DFT results

Q: What does r2SCAN give for CoPt12Cu3 (P4/mmm)?
A: The bulk modulus B is 245 GPa.

Task: estimate the r2SCAN result for In3Al13S21 (Cm, monoclinic).
Answer: bulk modulus B 28 GPa

Task: estimate the r2SCAN result for NdAu2Al2 (P4/nmm, tetragonal).
Answer: bulk modulus B 109 GPa

Task: estimate the r2SCAN result for VAu2 (Immm, orthorhombic).
Answer: bulk modulus B 142 GPa

Task: estimate the r2SCAN result for alpha-strontium aluminate.
Answer: bulk modulus B 86 GPa

Task: estimate the r2SCAN+rVV10 result for Ta2Re4B3 (Ima2, orthorhombic).
Answer: bulk modulus B 352 GPa

Task: estimate the r2SCAN result for MgHf2Ga2 (P4/mbm, tetragonal).
Answer: bulk modulus B 112 GPa

Task: estimate the PET-MAD-S 1.6 (machine-learned potential) result for Ta3WN4 (P-6m2).
Answer: bulk modulus B 275 GPa

Task: estimate the r2SCAN+U result for LaZnFeSnO6 (Pc, monoclinic).
Answer: bulk modulus B 146 GPa

Task: estimate the r2SCAN result for Ta2W (I4/mmm, tetragonal).
Answer: bulk modulus B 234 GPa

Q: What does r2SCAN+U give for RbNaCoO3 (C2/c, monoclinic)?
A: The bulk modulus B is 67 GPa.

Q: What does r2SCAN give for Ti2FeNi (Fm-3m, cubic)?
A: The bulk modulus B is 151 GPa.

Q: What does r2SCAN+U give for Sr3Mn2O8 (R-3m, rhombohedral)?
A: The bulk modulus B is 91 GPa.

Q: What does r2SCAN give for Sr2IrO5 (Pna2_1, orthorhombic)?
A: The bulk modulus B is 96 GPa.

Task: estimate the r2SCAN result for SrCu3P2 (C2/m, monoclinic).
Answer: bulk modulus B 67 GPa

Q: What does vdW-DF2 give for TlMgAlCl6 (P312, trigonal)?
A: The bulk modulus B is 23 GPa.

Task: estimate the r2SCAN result for CuMgRhO4 (Imma, orthorhombic).
Answer: bulk modulus B 176 GPa

Task: estimate the r2SCAN result for Mg14AlSn (P-6m2).
Answer: bulk modulus B 43 GPa

Q: What does r2SCAN give for Ni3CrSe2S2 (Cmm2, orthorhombic)?
A: The bulk modulus B is 50 GPa.

Task: estimate the PBEsol result for CuAu8As (P-31m, trigonal).
Answer: bulk modulus B 129 GPa

Q: What does r2SCAN give for Pt3Ag5 (R-3m, rhombohedral)?
A: The bulk modulus B is 159 GPa.

Task: estimate the r2SCAN result for Ba3CuZn3 (C2/m, monoclinic).
Answer: bulk modulus B 22 GPa

Q: What does r2SCAN give for GdRu2Ge2 (I4/mmm, tetragonal)?
A: The bulk modulus B is 143 GPa.

Task: estimate the PBEsol result for Rh3Co2 (Cmmm).
Answer: bulk modulus B 255 GPa